DFT results

1. HfZrMoPd in P4mm: r²SCAN unscreened Drude plasma energy 4.49 eV, lowest unscreened intraband plasma energy over electric-field directions 4.11 eV, energy of the lowest plasmon mode 12.48 eV, solar absorptance of an opaque sample 40 %, T_lum (film thickness 10 nm) 20 %, width of the hyperbolic region 0.00 eV
2. AgCSO3F3 in R-3, No. 148: r2SCAN+rVV10 hull distance 127 meV atom⁻¹, cohesive energy of the solid 4.15 eV per atom, crystal density 3.43 g/cm³
3. C15H18N2O2S in P-1: r2SCAN+rVV10 ΔE(VB1–VB2) 0.05 eV
4. Li4AgCl5 in R3m, +1% uniaxial strain along [1-100]: HSE06 calculated minimum vertical band gap 4.213 eV
5. FeAl6Si2 in P-62m, No. 189: r²SCAN B_0 102 GPa
6. costibite CoSbS in Pmn21: HSE06 + SOC relaxation-time-normalized electrical conductivity of the undoped crystal parallel to the a axis at room temperature 3.1e-05 ×10¹⁸ per Ω m s, relaxation-time-normalized electrical conductivity of the undoped crystal parallel to the a axis at 600 K 0.030 ×10¹⁸ per Ω m s, relaxation-time-normalized electrical conductivity of the undoped crystal parallel to the a axis at 900 K 0.42 ×10¹⁸ per Ω m s, intrinsic b-axis conductivity per unit relaxation time (σ_b/τ) at room temperature 1.8e-05 ×10¹⁸ per Ω m s, intrinsic b-axis conductivity per unit relaxation time (σ_b/τ) at T = 600 K 0.016 ×10¹⁸ per Ω m s, intrinsic b-axis conductivity per unit relaxation time (σ_b/τ) at T = 900 K 0.20 ×10¹⁸ per Ω m s
7. Nd4O4Se3 in Amm2, No. 38: r²SCAN Se a-axis RMS displacement at 298 K 0.120 Å, rms displacement of Se along the b axis at 298 K 0.093 Å, √⟨u_c²⟩ of Se at 298 K 0.090 Å
8. AcCrPoO6 in P-31c, No. 163: r²SCAN net magnetization 0.00 μ_B/atom